Calculations on Ti5NbRh6 in Immm with r2SCAN yield a 450 nm reflectance of 51 %, a 550 nm reflectance of 55 %, a 633 nm reflectance of 59 % and a 650 nm reflectance of 60 %.
With r²SCAN+rVV10, we obtain for Cu6Ni3W4S20 in C2 a ρ of 5.73 g/cm³, a cohesive energy per atom of 4.52 eV/atom and a DOS at the Fermi level of 0.173 per eV per atom.
Calculations on Ba2PtInO6 in Fm-3m with r2SCAN yield a L* of 45, a CIELAB a* of 5, a CIE b* of -9 and a CIE 1976 a,b chroma of 10.
With r²SCAN+rVV10, we obtain for SrCa2SnSe4 in P2/m (T = 300 K) a κph of 1.8 W m⁻¹ K⁻¹, a monoisotopic lattice thermal conductivity of 1.9 W m⁻¹ K⁻¹, a κL at 100 nm grain size of 1.4 W m⁻¹ K⁻¹, a lattice thermal diffusivity (D_lat) of 1.3 mm²/s, a volumetric specific heat at constant volume of 1.46 MJ/(m³ K) and an anharmonic phonon linewidth as a percentage of phonon frequency (weighted by heat capacity) of 4.4.
Calculations on RbAgAuBr6 in P1 with HSE06 yield a largest sphere-integrated Ag moment magnitude of 0.30 Bohr magnetons and a largest sphere-integrated Br moment magnitude of 0.18 Bohr magnetons.
Calculations on CaMoSiO5 in C2/c with r²SCAN+U yield a shear modulus of 54.6 GPa, a Young modulus of 143 GPa, a Poisson's ratio of 0.31, a ρ of 4.17 g/cm³, a B of 122 GPa and a universal anisotropy index A^U of 2.2.
With r2SCAN, we obtain for La2Cu2O2SeS in P4mm (remark: signs depend on the cell's orientation) a frequency-doubling coefficient d31 of -1.15 pm/V and a frequency-doubling coefficient d33 of -0.80 pm/V.
With HSE06, we obtain for interfacial H interstitial, TiSi(001) on Si(111) (1.95×10¹⁴ atoms/cm²) (remark: an idealized interface; the same calculation in r2SCAN failed its lab check) a change in the conduction-band Schottky barrier with dopant segregation (doped − undoped) of -0.03 eV.
Calculations on KTlPb2Br6 in R3 with HSE06 yield a calculated smallest direct gap of 3.28 eV, a calculated band gap in the presence of spin-orbit coupling of 2.12 eV and a calculated smallest direct gap including spin–orbit coupling (SOC) of 2.13 eV.
Calculations on a Li-for-Ca substitution in CaGaO(BO3) in Ccc2 with r²SCAN with HSE06 band edges yield an ε(1-/0) − Ev of 2.01 eV and an Ec − ε(1-/0) of 3.84 eV.
With r2SCAN, we obtain for Y3Bi5O12 in I-43m an E_hull of 0.0 meV atom⁻¹, a cohesive energy per atom of 5.17 eV/atom, a ρ of 7.53 g/cm³ and an energy of formation including the spin-orbit interaction of -2.182 eV/atom.
With r²SCAN+rVV10, we obtain for YV6Sn6 in P6/mmm a magnetic moment of 0.00 μ_B/atom.
Calculations on Hf2TiTe4 in C2/m with r²SCAN+rVV10 yield a stiffness matrix element C11 of 122 GPa, a stiffness matrix element C12 of 27.4 GPa, a stiffness matrix element C13 of 33.0 GPa, a stiffness matrix element C22 of 90.8 GPa, a stiffness matrix element C23 of 39.4 GPa and a stiffness matrix element C33 of 121 GPa.
With GW (G0W0@r²SCAN), we obtain for AgBC4N4 in P-43m a calculated smallest direct gap of 7.54 eV, a quasi-particle pole strength at the valence band top of 0.76, a calculated band gap in the presence of spin-orbit coupling of 7.32 eV and a calculated smallest direct gap including spin–orbit coupling (SOC) of 7.38 eV.
With r²SCAN and PBEsol+U, we obtain for GaMo4Te4Se4 in F-43m an electronic contribution to the dielectric constant of 14.6, an ionic dielectric constant of 0.31, an optical refractive index of 3.82, an optical birefringence of 0.000, a normal-incidence reflectance below the band gap of 0.342 and an optical polarizability of 60.5 Å³ per formula unit.
Calculations on CuNiSeS in R3m with r2SCAN yield a d ln μ/d ln V of the magnetic moment μ of 3.56 and a B of 76.8 GPa.
With HSE06, we obtain for TbFeO3 in Pnma (on the r2SCAN+D3 structure) (remark: on the structure from r²SCAN+D3, of the electrons alone, at long wavelengths) an optical refractive index of 2.24 and an optical birefringence of 0.0475.
With PET-OMat-S (machine-learned potential), we obtain for Ti2IrNi3 in R-3m (remark: without LO-TO splitting) a top zone-centre optical mode of 395 1/cm.
With r2SCAN, we obtain for GdNi4As2 in P42/mnm a Ni–As nearest-neighbor distance of 2.39 angstrom and a Gd–As nearest-neighbor distance of 2.88 angstrom.
Calculations on Si4C3Ge in I-42m with HSE06 yield a calculated energy band gap of 0.81 eV.
Calculations on a F-for-Te substitution in CsAg5Te3 in P42/mnm (Wyckoff position 4f (0.4, 0.4, 0)) with r²SCAN+rVV10 with HSE06 band edges (remark: further charges may be stable) yield an ε(1-/1+) − Ev of 0.48 eV and an Ec − ε(1-/1+) of 0.04 eV.
Calculations on Cs2MoI6 in P-3m1 with PET-OMat-S (machine-learned potential) yield an atomic volume of 46.2 A^3/atom.
With HSE06, we obtain for a vacancy on the Ag sublattice in YAgTe2 in P-421m an ε(1-/0) − Ev of 0.02 eV and an Ec − ε(1-/0) of 1.43 eV.
Calculations on a (100) slab of Sr(XeF2)3(PF6)2 in C2/m (outermost layer 3 F, subsurface F, 2 Xe, F, 2 Xe, F (out of 3 F) and F, from the bulk band edges) with HSE06 yield a VBM depth below vacuum of 9.72 eV.